| compound | space group | system | method | average κL at 300 K (MLIP, BTE) [W m-1 K-1] | lattice thermal conductivity along the most conductive direction at 300 K from the Boltzmann transport equation with a machine-learned potential [W m-1 K-1] | lowest directional lattice thermal conductivity at 300 K from the Boltzmann transport equation with a machine-learning interatomic potential [W m-1 K-1] | κL anisotropy (max/min) at 300 K from the phonon BTE with an ML potential | isotopically pure mean κL at 300 K (MLIP, BTE) [W m-1 K-1] | average fractional linewidth Γ/ω at T = 300 K from the phonon BTE with an ML potential [%] |
|---|---|---|---|---|---|---|---|---|---|
| Pd3SnO8 | R-3m | temperature: 300 | Boltzmann equation in PET-MAD, on a structure that the potential relaxed and DFT didn't | 42.45 | 46.84 | 40.26 | 1.16 | 45.87 | 0.40 |
| Ca2SnO4 | Pbam | temperature: 300 | Boltzmann equation in PET-MAD, on a structure that the potential relaxed and DFT didn't | 10.96 | 16.97 | 7.74 | 2.19 | 11.14 | 1.44 |
| Ir2Te3 | R-3c | temperature: 300 | Boltzmann equation in PET-MAD, on a structure that the potential relaxed and DFT didn't | 11.37 | 12.07 | 11.01 | 1.10 | 11.65 | 0.34 |